DFT results

Ag₂GeTe₂Se (Cmc2₁), holes
functional: HSE06+SOC
(PF/τ)_max (300 K): 10 ×10¹⁰ W/(m K² s)
(PF/τ)_max (600 K): 21 ×10¹⁰ W/(m K² s)
(PF/τ)_max (900 K): 29 ×10¹⁰ W/(m K² s)

KAu₂SbS₄ (I222)
functional: r2SCAN+rVV10 shifted to the HSE06 gap
refractive index extrapolated to infinite wavelength: 2.49
ε_inf: 6.20
index of refraction at 589 nm: 2.80
birefringence in the long-wavelength limit: 0.260
birefringence at 589 nm: 0.302
photon energy at which the direct absorption coefficient reaches 1 μm⁻¹: 2.33 eV